Sc2Ni2Ge [Immm]
functional: r2SCAN
free-carrier plasma frequency: 4.15 eV
vF,rms: 3.89 ×10⁵ m/s
ρ0λ product: 12.1 ×10⁻¹⁶ Ω m²
lowest plasma frequency ωp: 2.44 eV
ωp,max: 5.06 eV
resistivity scaling figure of merit ρλ for the best axis: 8.79 ×10⁻¹⁶ Ω m²

GeBiTe2Se [C2]
functional: rVV10
frequency of the lowest Γ-point optical mode (negative values denote imaginary frequencies): 18.97 cm-1

scandium oxide [R-3c]
functional: r2SCAN
Sc-projected ⟨ωph⟩: 286 cm-1
O-projected ⟨ωph⟩: 423 cm-1

LuVIr2SbAs [P-4m2]
functional: HSE06
calculated energy band gap: 0.88 eV

Co4Rh4IrBe3 [P4/mmm]
functional: r2SCAN
atomic volume: 11.4 Å3/atom

MnAl (201) [P4/mmm]/CaMg2Bi2 (10-11) [P-3m1]
functional: r2SCAN+rVV10 with HSE06 band edges
remark: this method failed a lab check: a barrier's change between two metals on one substrate
electron barrier height: 0.470 eV

Ca2AgAl7 [P4mm]
functional: PBEsol
DOS near EF (about ±0.2 eV): 0.226 states/eV per atom
Voigt–Reuss–Hill shear modulus: 41.78 GPa
Young's modulus (Voigt–Reuss–Hill average): 103.6 GPa
stiffness matrix element C11: 102.4 GPa
stiffness matrix element C12: 49.54 GPa
stiffness matrix element C13: 36.75 GPa

C6H16MgO8 [P21/c]
functional: r2SCAN+rVV10
elastic constant C46: 0.3 GPa

barium zincate [Pnma]
functional: r2SCAN
Frohlich constant for electrons: 1.96
electron polaron binding energy: 103 meV
conduction-band polaron mass: 0.63 mₑ
effective LO phonon energy ħω_LO: 51 meV

InGa7O12 [P-1], conduction electrons
functional: r2SCAN+SOC
Seebeck coefficient at 300 K and a carrier concentration of 1e+18 cm⁻³: -319 μV K⁻¹
Seebeck coefficient at 300 K and a carrier concentration of 1e+19 cm⁻³: -140 μV K⁻¹
Seebeck coefficient at 300 K and a carrier concentration of 1e+20 cm⁻³: -37 μV K⁻¹

P42/n Nb3Si(100) on Ia-3 In2O3(100)
functional: r2SCAN+rVV10 with HSE06 band edges
remark: this method failed a lab check: a barrier's change between two metals on one substrate
electron barrier height: -0.67 eV
hole barrier height: 3.27 eV

Zr13Rh2 [P-1]
functional: r2SCAN
average QTAIM atomic volume of Zr: 21.0 Å^3
average QTAIM atomic volume of Rh: 26.7 Å^3

copper stannate [Ibca]
functional: r2SCAN+rVV10
maximum local moment m_max: 0.68 Bohr magnetons
magnetization: 0.00 T
energy of the lowest non-ferromagnetic order relative to the ferromagnetic state: -9 meV per magnetic atom

Sc5Bi4Te [I4/m]
functional: rev-vdW-DF2
net magnetization: 0.00 μB per atom

FeRhPdGa [F-43m]
functional: r2SCAN
DOS near EF (about ±0.2 eV): 0.783 states/eV per atom
mean Fermi speed: 2.870 10⁵ m/s
spin polarization near EF: -50.56 %
largest atomic spin magnetic moment: 3.283 Bohr magnetons

La10Ga3Bi3 [P-62m]
functional: r2SCAN
net magnetization: 0.00 μB per atom

YCuSn [P63/mmc]
functional: r2SCAN
imaginary part of the dielectric constant due to interband transitions at 3 eV: 9.3
imaginary part of the dielectric constant due to interband transitions at 5 eV: 9.5

lithium magnesium phosphate [Pnma], at a temperature of 300 K
functional: r2SCAN
κ_lat: 5.4 W/mK
phonon thermal conductivity of the isotopically pure crystal: 5.5 W/mK
phonon thermal conductivity κph in grains of size 100 nm: 4.3 W/mK
lattice component of thermal diffusivity: 2.0 mm²/s
isochoric heat capacity Cv: 2.75 MJ/(m³ K)
Cv-weighted anharmonic phonon linewidth as % of frequency: 3.6
observed: thermal conductivity 7.1 W/(m K) (ceramic, sintered at 950 °C)

Sb2Po2Se [R-3m]
functional: HSE06
calculated SOC-corrected band gap: 0.00 eV

CeCo2P2 [I4/mmm]
functional: r2SCAN
rigidity modulus: 109 GPa
modulus of elasticity: 258 GPa
Poisson ratio: 0.19
crystal density: 7.42 g cm⁻³
bulk modulus −V(∂P/∂V): 136 GPa
Ranganathan–Ostoja-Starzewski anisotropy index: 0.29

cesium metaphosphate [P21/c]
functional: r2SCAN
energy offset between the first and second valence bands: 0.00 eV

CsLiZrF6 [P312]
functional: PBEsol
total (electronic + ionic) dielectric constant: 6.3

UPdCu4 [F-43m]
functional: r2SCAN
DOS at EF with SOC: 0.58 per eV per atom

KTlZnCl6 [P312]
functional: r2SCAN+rVV10
modulus of the chlorine nuclear quadrupole coupling e²Qq/h: 22.1 MHz
highest Cl NQR frequency: 12.4 MHz